DFT results

When RbGd2CuS4 [Cmcm] (at 600 K) is calculated with r²SCAN, the frequency below which heat is carried in 100 nm grains (50%) is 51 cm-1 and the frequency below which heat is carried in 100 nm grains (90%) is 99 cm-1.

When cobalt metaphosphate [C2/c] (at 300 K) is calculated with r2SCAN+U, the frequency below which heat is carried in 100 nm grains (50%) is 69 cm-1.